CsAgBr6 (P-1, no. 2)
functional: r²SCAN+rVV10
hole mass (at 18° from the normal to the ac plane): 1.4 m_e
hole mass (at 15° from [101]): 2.8 m_e
hole mass (at 15° from [10−1]): 3.3 m_e